Calculated properties

| formula | space group | case | functional | remark | result | observed |
|---|---|---|---|---|---|---|
| Ba3YSb3 | C2/c | - | r2SCAN+rVV10 | - | mean energy of the filled antimony 5p states measured from the valence band edge -1.55 eV | - |
| S | Cmcm, #63 | at a pressure of 8 GPa | HSE06+D3 | - | cell length a 8.732 Å; length of lattice vector b 4.660 Å; c 3.662 Å; calculated density 2.858 g/cc; mean nearest-neighbour distance 1.848 Å; minimum first-shell distance around S 1.848 Å | S (rhombic α, Fddd) at ambient pressure: density 2.07 g/cm³ (293 K) |
| calcite-type FeBO<sub>3</sub> | - | - | r2SCAN+U | - | F<sub>vib</sub> including zero-point energy at 50 K 100 meV atom⁻¹; F<sub>vib</sub> including zero-point energy at 100 K 100 meV atom⁻¹; F<sub>vib</sub> including zero-point energy at 200 K 95 meV atom⁻¹; F<sub>vib</sub> including zero-point energy at 298 K 85 meV atom⁻¹; F<sub>vib</sub> including zero-point energy at 600 K 23 meV atom⁻¹; F<sub>vib</sub> including zero-point energy at 1000 K -109 meV atom⁻¹ | - |
| SrCaCdAsSb | Cmc2<sub>1</sub>, #36 | uniaxial strain ∥ [100]: +1% | hybrid DFT (HSE06) | - | softest optical mode frequency at q = 0 (negative if unstable) 50.86 cm⁻¹ | - |
| TiFe<sub>2</sub>In | P4/mmm, #123 | all spins aligned parallel | TM | - | electronic DOS in a window of about ±0.4 eV centered on the Fermi energy 0.931 states/eV per atom; spin polarization P close to the Fermi level -53.68 %; maximum spin magnetic moment on a single atom 0.504 μ_B | - |
| CrNiPt<sub>3</sub> | Cmcm, #63 | - | DFT (r2SCAN) | - | magnitude of the Cr spin magnetic moment with spin-orbit coupling 2.82 μ_B; magnitude of the Ni spin magnetic moment with spin-orbit coupling 0.85 μ_B | - |
| ordered Ge<sub>1.5</sub>Si<sub>1.5</sub>C | Pmm2, #25 | at a pressure of 1.5 GPa | hybrid DFT (HSE06) | - | softest optical mode frequency at q = 0 (negative if unstable) 92.13 cm⁻¹ | - |
| Ba2CuPO | P21/m | - | DFT (r2SCAN) | - | Bader volume averaged over Ba sites 26.8 Å3; Bader volume averaged over Cu sites 16.0 Å3; Bader volume averaged over P sites 32.9 Å3; Bader volume averaged over O sites 15.9 Å3 | - |
| Ca<sub>5</sub>P<sub>4</sub> | Cmce, #64 | - | DFT (r2SCAN) | - | energy above the ground-state hull 0.0 meV atom⁻¹; cohesive energy of the solid 3.99 eV per atom; calculated density 2.56 g/cc | - |
| CsKPdBr4 | Pmmm | - | r2SCAN+rVV10 | - | stiffness coefficient c<sub>44</sub> 5.3 GPa; stiffness coefficient c<sub>55</sub> 8.6 GPa; stiffness coefficient c<sub>66</sub> 7.2 GPa | - |
| Ti<sub>2</sub>VSi<sub>3</sub> | Amm2, #38 | (100) plane strained biaxially by +1.6% | DFT (r2SCAN) | - | softest optical mode frequency at q = 0 (negative if unstable) 153.1 cm⁻¹ | - |
| Rh<sub>2</sub>O<sub>3</sub> | Pbca, #61 | - | DFT (r2SCAN) | - | net magnetization 0.00 μB per atom | - |
| Mg2RuPt9 | P4/mmm | - | DFT (r2SCAN) | - | shear modulus of elasticity 93.3 GPa; modulus of elasticity 245 GPa; Poisson's ratio ν 0.31; calculated density 17.4 g/cc; bulk modulus of elasticity 217 GPa; universal anisotropy index (5G_V/G<sub>R</sub> + K<sub>V</sub>/K<sub>R</sub> − 6) 0.34 | - |
| Na<sub>3</sub>LiRuO<sub>5</sub> | P-1, #2 | - | r2SCAN shifted to the HSE06 gap | - | RI at 589 nm (34° from the c axis) 1.16; refractive index at 589 nm for light polarized at 55° to a 1.75; index of refraction at 589 nm along a principal axis tilted 36° from b 2.23 | - |
| cubic CoGa(110) on trigonal MgI<sub>2</sub>(0001) | - | - | r2SCAN+rVV10 | - | shortest distance across the interface 3.51 Å; dipole potential step across the interface 0.605 eV | - |
| Zn<sub>7</sub>S<sub>2</sub>Te<sub>5</sub> | R3m, #160 | - | DFT (PBEsol) | - | softest optical mode frequency at q = 0 (negative if unstable) 25.14 cm⁻¹; lattice thermal conductivity (κ<sub>xx</sub> + κ<sub>yy</sub> + κ<sub>zz</sub>)/3 at 300 K 6.503 W/m-K; lattice thermal conductivity perpendicular to the c axis at 300 K 6.730 W/m-K; κ<sub>L</sub> along the c axis at 300 K 6.050 W/m-K; direction-averaged lattice contribution to the thermal conductivity at 300 K with every element isotopically pure 6.681 W/m-K | - |
| Au<sub>3</sub>AgZn<sub>4</sub> | R-3m, #166 | at a pressure of 5 GPa | DFT (r2SCAN) | without LO-TO splitting | ω<sub>max</sub>(Γ) 172 cm⁻¹ | - |
| SrYMgIn | P4mm | - | DFT (r2SCAN) | - | 4d orbital population per Y atom (occupied states) 2.3; band center ε_4d − E<sub>F</sub> of occupied Y states -1.38 eV; 5s orbital population per In atom (occupied states) 1.4; band center ε_5s − E<sub>F</sub> of occupied In states -5.41 eV; 5p orbital population per In atom (occupied states) 2.8; band center ε_5p − E<sub>F</sub> of occupied In states -1.52 eV | - |
| Cu<sub>4</sub>TiS<sub>4</sub> | I-42m, #121 | - | DFT (r2SCAN) | signs depend on the cell's orientation | piezoelectric coefficient d<sub>14</sub> -4.2 pC/N; piezoelectric coefficient d<sub>36</sub> -1.3 pC/N | - |
| MgZn<sub>5</sub>CdS<sub>7</sub> | Cm, #8 | - | MACE-MPA-0 (machine-learned potential) | - | Hill shear modulus 26.22 GPa; Hill-averaged Young's modulus 69.31 GPa; ν (Hill average) 0.322; aggregate compressional wave velocity V<sub>P</sub> 5.113 km/s; polycrystalline shear wave velocity 2.621 km/s; Debye temperature derived from elastic moduli 314.9 K | - |
| Co<sub>2</sub>Ge<sub>3</sub> (010) surface | C2/c, #15 | - | DFT (r2SCAN) | - | workfunction 4.59 eV | - |
| KSe3 | C2 | - | r2SCAN+rVV10 | - | stiffness coefficient c<sub>44</sub> 3.4 GPa; stiffness coefficient c<sub>55</sub> 8.0 GPa; stiffness coefficient c<sub>66</sub> 2.8 GPa; stiffness coefficient c<sub>15</sub> -7.9 GPa; stiffness coefficient c<sub>25</sub> -1.4 GPa; stiffness coefficient c<sub>35</sub> -3.4 GPa | - |
| Tl<sub>3</sub>Ce<sub>3</sub>VSe<sub>8</sub> | R-3m, #166 | - | r2SCAN+rVV10 | - | N(E<sub>F</sub>) 0.94 per eV per atom | - |
| EuAl<sub>3</sub>(BO<sub>3</sub>)<sub>4</sub> | C2, #5 | evaluated at temperature T = 600 K | DFT (r2SCAN) | - | median mean free path of heat-carrying phonons 3.2 nm; median group speed of heat-conducting phonon modes 3.0 km/s; τ<sub>median</sub> of heat-conducting phonons 0.97 ps | - |